Computed values

At the r²SCAN+U level, F3Mn2O (Imma) shows a magnetic moment of 9.0 μB/formula unit. According to r²SCAN+rVV10, Nb3Mo3TlIn2B6 (Immm) has a magnetic moment of 0.00 μB/formula unit. According to r²SCAN+rVV10, Al2SeSi (P-4m2) has a magnetic moment of 0.00 μB/formula unit. At the r²SCAN+rVV10 level, CsI6RbTl2 (Fm-3m) shows a magnetic moment of 0.00 μB/formula unit.